Computed values

[PBEsol+DMFT at 600 K with a fixed double counting] Y2Fe2GaGe2Si (P1), double counting: fixed, bands: pbesol, kelvin: 600: magnetic-ion contribution to the states at the poorer edge of the DMFT gap (0 if there is no gap or a wide band sets it) = 0.00 %
[r2SCAN+DMFT at 600 K with J = 0.57 eV and a fixed double counting] TiW3Fe4 (Im-3m), j: 0.57, double counting: fixed, bands: r2scan, kelvin: 600: magnetic-ion contribution to the states at the poorer edge of the DMFT gap (0 if there is no gap or a wide band sets it) = 0.00 %